Computed values

When Be3Al2Si6O18 (P6/mcc) is calculated with r2SCAN meta-GGA, the wavenumber of the most intense infrared band is 1204 1/cm, the intensity of the strongest IR band is 4800 km/mol, the summed IR intensity ΣI_IR is 24889 km/mol and the wavenumber of the highest-lying longitudinal polar phonon is 1296 1/cm.
When triclinic C3H7ClN8 (P-1, triclinic) is calculated with r2SCAN+rVV10, the calculated smallest valence-to-conduction band separation at the same k-point is 4.33 eV.
We ran r2SCAN meta-GGA on orthorhombic EuRhIn2(010) surface (Cmcm, orthorhombic) and found that its WF is 2.79 eV.
When monoclinic FeZr2S4 (Cm, monoclinic) is calculated with HSE06 hybrid DFT, the calculated smallest valence-to-conduction band separation at the same k-point is 0.79 eV.